Simulation summary

UAs2 (uranium diarsenide) in #129 by revPBE+D3 => unit cell volume (6 atoms) 119.4 Å³
HfZrO4 (HZO) in #14 by PET-OMAD-S (machine-learned potential) => unit cell volume 150.4 Å³, number of atoms in the cell 12
CdHgZn2Te4 in P-42m by r²SCAN+D3(BJ)+SOC => unit cell volume 249.2 Å³, number of formula units Z 1
cubic tungsten carbide by DFT-LDA => unit cell volume (8 atoms) 81.24 Å³
LaAu2AgGa2 in #164 by r²SCAN+D3(BJ)+SOC => unit cell volume (6 atoms) 120.4 Å³
V6PtGa in Pm-3 by r2SCAN meta-GGA => unit cell volume (Z = 1) 108.4 Å³
Ag6AsPS8 in #6 by PET-MAD-S 1.6 (machine-learned potential) => unit cell volume 348.7 Å³, number of atoms in the cell 16
K4ZnTlP3 in P-6 by r2SCAN meta-GGA => unit cell volume 279.3 Å³, number of atoms in the cell 9, volume per atom 31.03 Å³
monoclinic Y2O3 in C2/m by r2SCAN meta-GGA => unit cell volume 412.5 Å³, number of formula units Z 6
rock-salt sodium chloride by r²SCAN+rVV10 => unit cell volume (8 atoms) 172.6 Å³, volume per atom 21.57 Å³
CdSn4S5 in #166 by GGA-PBEsol => unit cell volume (hexagonal axes, 30 atoms) 687.8 Å³
ZrMoN2 in #187 by PET-OMAD-S (machine-learned potential) => unit cell volume (Z = 1) 43.32 Å³
ZrNi2Si2 in I4/mmm by DFT-LDA => unit cell volume 131.1 Å³, number of atoms in the cell 10
CoSeS in #31 by r2SCAN meta-GGA => unit cell volume (Z = 2) 95.28 Å³, volume per atom 15.88 Å³
Ba2PbSn3O9 in #123 by MACE-MPA-0 (machine-learned potential) => unit cell volume 216.6 Å³, number of atoms in the cell 15
Bi5As4Te in Immm by r2SCAN meta-GGA => unit cell volume (20 atoms) 567.2 Å³
YLuSi2O7 in #5 by GGA-PBEsol => unit cell volume 280.5 Å³, number of formula units Z 2
Cs2RbSbF6 in #87 by GGA-PBEsol => unit cell volume 443.8 Å³, number of atoms in the cell 20, volume per atom 22.19 Å³
Ac4CoCl5 in #71 by r²SCAN+rVV10 => unit cell volume 626.6 Å³, number of formula units Z 2, volume per atom 31.33 Å³
RhP3 in R-3c by r2SCAN meta-GGA => unit cell volume (hexagonal axes) 393.4 Å³, number of formula units Z 6, volume per atom 16.39 Å³
Sc2Mo4Al3C3 in #63 by GGA-PBE => unit cell volume 685.4 Å³, number of formula units Z 4
Ge2HfN4 in #160 by PET-OMAD-S (machine-learned potential) => unit cell volume (hexagonal axes) 468.7 Å³, number of formula units Z 6
ZrSn3Se8 in #10 by HSE06+D3 => unit cell volume (12 atoms) 321.6 Å³
beta-cristobalite silica in #122 by r²SCAN+D3(BJ) => unit cell volume (12 atoms) 173.6 Å³